Computed values

SevenNet-0 (machine-learned potential) run on IrSbAs (#14) finished: unit cell volume (12 atoms) = 243.5 Å³
LDA run on Ga2STe2 (Imm2) finished: unit cell volume = 271.6 Å³, number of formula units Z = 2
r²SCAN+U run on lithium manganate(V) (#62) finished: unit cell volume = 337.9 Å³, number of atoms in the cell = 32, volume per atom = 10.56 Å³
PET-OMat-S (machine-learned potential) run on Sc2GaBN4 (#44) finished: unit cell volume (32 atoms) = 337.5 Å³
r²SCAN+U run on Sr3YFeO6 (#167) finished: unit cell volume (hexagonal axes) = 946.4 Å³, number of formula units Z = 6
GGA-PBE run on CdZn2S3 (#119) finished: unit cell volume (12 atoms) = 263.7 Å³
r²SCAN+rVV10 run on BaSrPI (#160) finished: unit cell volume (hexagonal axes, 12 atoms) = 443.0 Å³
r²SCAN0 run on Sr16Hf15PoO48 (#2) finished: unit cell volume (80 atoms) = 1090 Å³, volume per atom = 13.62 Å³
MACE-MPA-0 (machine-learned potential) run on WPtSi (Cmcm) (remark: doubtful: it relaxed to a cell whose proportions differ from the given one's by over 8%) finished: unit cell volume (Z = 4) = 179.6 Å³
MACE-MPA-0 (machine-learned potential) run on tin dioxide (#180) finished: unit cell volume = 206.6 Å³, number of formula units Z = 3, volume per atom = 22.96 Å³
PBE+D4 run on Li2CuAs (#225) finished: unit cell volume = 209.0 Å³, number of atoms in the cell = 16, volume per atom = 13.06 Å³
r²SCAN+rVV10 run on alpha-carbon monoxide finished: unit cell volume = 150.9 Å³, number of atoms in the cell = 8
PBE0 run on CrCl3 (C2/m) finished: unit cell volume = 421.3 Å³, number of atoms in the cell = 16
HSE06 run on MnP-type platinum silicide finished: unit cell volume (8 atoms) = 119.4 Å³, volume per atom = 14.92 Å³
PET-OMAD-S (machine-learned potential) run on CsKScBiTe4 (#10) finished: unit cell volume (8 atoms) = 283.8 Å³
GGA-PBE run on rock-salt sodium chloride finished: unit cell volume (8 atoms) = 183.7 Å³, volume per atom = 22.96 Å³